Calculated properties

crystal  symmetry  case  theory  result
ordered Sn<sub>0.3</sub>Si<sub>0.7</sub>  R3m  -  DFT (PBEsol)  lowest optical phonon at the zone centre (negative if imaginary) 41.18 cm⁻¹
Ag3In8Ga  P422  (110) surface  DFT (PBEsol)  surface energy 0.57 J/m2
NaCrSeS  R3m  at T = 600 K  DFT (r2SCAN)  median free path (heat carriers) 9.3 nm; median speed (heat carriers) 2.6 km/s; median lifetime (heat carriers) 3.3 ps
Ca<sub>2</sub>NiRuGe<sub>2</sub>  P-4m2  -  DFT (r2SCAN)  plasma frequency 3.38 eV; rms Fermi velocity 3.98 ×10⁵ m/s; resistivity times mean free path 17.8 ×10⁻¹⁶ Ω m²; lowest plasma frequency 3.25 eV; highest plasma frequency 3.44 eV; resistivity times mean free path along best axis 16.8 ×10⁻¹⁶ Ω m²